Calculated properties

According to r2SCAN+U, SrLa3Ni2O8 (#38) has a conventional cell volume of 370.2 Å³, a number of formula units Z of 2 and a volume per atom of 13.22 Å³.

According to r2SCAN+rVV10, InSiTe3 (#162) has a conventional cell volume of 312.8 Å³ and a number of atoms in the cell of 10.

At the rev-vdW-DF2 level, MoSiO2 (P3m1) shows a conventional cell volume (4 atoms) of 46.24 Å³.

At the r²SCAN level, BaLu2O4 (P21/m) shows a conventional cell volume of 241.9 Å³ and a number of atoms in the cell of 14.

According to PET-MAD-S 1.6 (machine-learned potential), CuH2 (#136) has a conventional cell volume (6 atoms) of 42.32 Å³ and a volume per atom of 7.053 Å³.

According to r²SCAN, KNaLiAs (#186) has a conventional cell volume of 220.0 Å³ and a number of formula units Z of 2.

At the GGA-PBEsol level, Sr2AgCuS4 (#12) shows a conventional cell volume (Z = 2) of 370.3 Å³.

According to r²SCAN, CoIr4 (#166) has a conventional cell volume (hexagonal axes, Z = 3) of 204.9 Å³.

At the optB86b-vdW level, Ag2Cu3AuI6 (#115) shows a conventional cell volume of 340.1 Å³ and a number of formula units Z of 1.

According to PBE0, ordered In0.25Al0.75P0.5Sb0.5 (#35) has a conventional cell volume of 412.7 Å³, a number of atoms in the cell of 16 and a volume per atom of 25.79 Å³.

At the MACE-MPA-0 (machine-learned potential) level, GeZnO2 (#166) shows a conventional cell volume (hexagonal axes, Z = 3) of 142.5 Å³.

At the r2SCAN+rVV10 level, FeRu3Ga12 (#38) shows a conventional cell volume of 540.1 Å³ and a number of atoms in the cell of 32.

According to PBE+D3(BJ), Cd3S2Se (#5) (remark: doubtful) has a conventional cell volume (12 atoms) of 264.2 Å³ and a volume per atom of 22.02 Å³.

According to SOGGA, Fe12Mn3Ni (#221) has a conventional cell volume of 171.3 Å³, a number of atoms in the cell of 16 and a volume per atom of 10.71 Å³.

According to GGA-PBEsol, ordered SnS0.25Se0.5Te0.25 (#25) has a conventional cell volume of 215.8 Å³, a number of atoms in the cell of 8 and a volume per atom of 26.97 Å³.

According to WC, cubic CaTiO3 (#221) has a conventional cell volume (5 atoms) of 57.00 Å³ and a volume per atom of 11.40 Å³.